CdBeHg₂Te₄ in I-42m, tetragonal
functional: r2SCAN
unit cell volume: 506.9 Å³
number of atoms in the cell: 16

Ag₉Pd in P4/m, tetragonal
functional: PBEsol
cell volume V: 163.6 Å³
number of formula units Z: 1

Ta₃MnFe₂ in P-3m1, trigonal
functional: PBE
volume of the conventional unit cell (Z = 1): 86.16 Å³

Co3Si in Pm-3m
functional: PET-OMat-S (machine-learned potential)
unit cell volume: 42.38 Å³
number of atoms in the cell: 4

zinc-blende SiGe
functional: LAK
cell volume V: 177.2 Å³
number of formula units Z: 4
volume per atom: 22.15 Å³

Ti₂CoNiPt₂Zn₂ in P-4m2, tetragonal
functional: r2SCAN
cell volume: 109.8 Å³
number of formula units Z: 1
volume per atom: 13.72 Å³

CdHgSeTe in Pm, monoclinic
functional: r2SCAN
unit cell volume: 257.6 Å³
number of atoms in the cell: 8

HfMo₂Ti₂S₅Se₅ in Cm, monoclinic
functional: rVV10
volume of the unit cell (30 atoms): 639.7 Å³

Rb₄Au₄Se₂TeS in Imm2, orthorhombic
functional: HISS
conventional cell volume: 828.0 Å³
number of formula units Z: 2
volume per atom: 34.50 Å³

BeGa2O4 in I-42d
functional: r2SCAN
unit-cell volume (Z = 4): 281.1 Å³

Ba2MoSnAs4 in Cm
functional: r2SCAN
volume of the conventional unit cell: 487.2 Å³
number of formula units Z: 2

Y2ZnTl in Fm-3m
functional: r2SCAN
unit-cell volume: 399.0 Å³
number of formula units Z: 4